First-principles data

| formula | symmetry | theory | result |
|---|---|---|---|
| Mn4Ir2Si | Pmmm | DFT (r2SCAN) | conventional cell volume (Z = 1) 101.2 Å³ |
| Mg4Zn3O7 | #166 | rigid-ion Morse (force field) | unit cell volume (hexagonal axes) 391.4 Å³; number of formula units Z 3 |
| hexagonal diamond Si | #194 | GFN1-xTB (tight binding) | unit-cell volume (4 atoms) 88.09 Å³ |
| Ba2ZrTiO6 | P4/mmm | DFT (PBEsol) | cell volume V 135.6 Å³; number of formula units Z 1 |
| Ta2Mo8Ge3Si3 | #5 | PET-OMat-S (machine-learned potential) | cell volume (32 atoms) 486.1 Å³ |
| B1 BeO | - | AFQMC | cell volume (8 atoms) 47.63 Å³ |
| Sr3Rh2Bi4 | #12 | r²SCAN+rVV10 | cell volume (Z = 2) 516.8 Å³ |
| ZrSnS3Se | #8 | rev-vdW-DF2 | unit cell volume (24 atoms) 571.6 Å³; volume per atom 23.82 Å³ |